compound; symmetry; system; method; result; observed
Pd5S2; C2/c; -; r²SCAN; "E above hull 59 meV/atom; cohesion energy 4.01 eV atom⁻¹; total density of states (TDOS) at EF 0.54 per eV per atom; γ_bare 8.96 mJ/(mol K²); theoretical density 9.28 g/cc"; -
Ga3Hf2Ru; #194; -; r²SCAN; "E above hull 25 meV/atom; cohesion energy 5.17 eV atom⁻¹; total density of states (TDOS) at EF 0.59 per eV per atom; γ_bare 8.34 mJ/(mol K²); theoretical density 11.32 g/cc; ΔHf (incl. SOC) -0.582 eV atom⁻¹"; -
CoGe (cobalt monogermanide); #191; -; r²SCAN; "E above hull 42 meV/atom; cohesion energy 4.37 eV atom⁻¹; total density of states (TDOS) at EF 0.33 per eV per atom; γ_bare 1.54 mJ/(mol K²); theoretical density 8.11 g/cc"; CoGe (Ni3Sn4 type, C2/m): density 8.24 g/cm³ (pycnometric)
rock-salt calcium selenide (CaSe); -; -; PET-OMAD-S (machine-learned potential); "αV/3 (300 K) 15.17 ppm/K; heat-capacity-weighted average of the mode Grüneisen parameters at 300 K 1.407; isobaric heat capacity at 300 K 48.56 J/(mol K); S_298.15 70.66 J/(mol K)"; heat capacity 11.5 cal/(mol K) (298.15 K), standard entropy 67 J/(mol K) (single crystal, 298 K)
Al5IrNi3Pt; #99; -1.2% biaxial strain in the (001) plane; PBEsol+DMFT; electronic specific heat coefficient Cel/T 9.08 mJ/(mol K²); -
HfSiV; #129; -; r²SCAN, harmonic; "first phonon band gap edge ratio from r2SCAN (upper/lower, 1 when there is no gap) 1.08; vibrational zero-point energy at the r²SCAN level 45.6 meV/atom; S_vib(298 K, r2SCAN) 76.2 J/(mol K)"; -
BaF6InV; #156; -; r²SCAN+U; "Cv (T = 50 K) 69.3 J/(mol K); Cv (T = 100 K) 125.1 J/(mol K); Cv (T = 200 K) 179.1 J/(mol K); Cv (T = 298 K) 199.8 J/(mol K); Cv (T = 600 K) 217.8 J/(mol K); Cv (T = 1000 K) 222.3 J/(mol K)"; -
Nb10FeCo; I4/mmm; -; PBEsol+DMFT; electronic specific heat coefficient Cel/T 35.86 mJ/(mol K²); -